| Compound | Symmetry | Method | Average distance from Se to its 4 nearest neighbors [Å] |
|---|---|---|---|
| Cd$_2$Zn$_2$Se$_3$S | Fmm2, no. 42 | PBEsol | 2.538 |